First-principles data

cubic AuLi3 [Fm-3m, No. 225], elements: metals by r2SCAN meta-GGA → energy of the cheapest swap of two unlike atoms 0.72 eV
cubic AuBiY [F-43m, No. 216] by r2SCAN meta-GGA → energy of the cheapest swap of two unlike atoms 0.06 eV
tetragonal chromium tantalate [I41md, No. 109], elements: metals by r2SCAN+U → energy of the cheapest swap of two unlike atoms 0.20 eV
monoclinic BFeSi [C2/m, No. 12] by r2SCAN meta-GGA → energy of the cheapest swap of two unlike atoms 1.69 eV
rhombohedral B2GeMgO6 [R-3, No. 148] by r2SCAN+U → energy of the cheapest swap of two unlike atoms 2.56 eV
Sr4ZnPbN2 [Cmmm], elements: metals by r2SCAN+rVV10 → energy of the cheapest swap of two unlike atoms 1.40 eV
orthorhombic FePt5 [Cmmm, No. 65] by r2SCAN meta-GGA → energy of the cheapest swap of two unlike atoms 0.52 eV
TiMn6Ge6 [P6/mmm], elements: metals by r2SCAN meta-GGA → energy of the cheapest swap of two unlike atoms 0.93 eV
orthorhombic AlLa2Ni9 [Cmmm, No. 65] by r2SCAN meta-GGA → energy of the cheapest swap of two unlike atoms 0.05 eV